Simulation summary

[PET-MAD, anharmonic (SCPH), on a structure that the potential relaxed and DFT didn't] AlBO₃ (aluminum orthoborate) [P2₁/c], temperature: 300: lowest static frequency in the superlattice at 300 K by SCPH in a learned potential = 160 cm⁻¹, static frequency of the softest mode that doubles the cell at 300 K by SCPH in a learned potential = 169 cm⁻¹, anharmonicity σ, with zero-point motion, at 300 K by SCPH in a learned potential = 0.20, vibrational free energy at 300 K by SCPH in a learned potential = 103.0 meV per atom, temperature from which it is stable by SCPH in a learned potential = 0.0 K, anharmonicity σ, without zero-point motion, at 300 K by SCPH in a learned potential = 0.16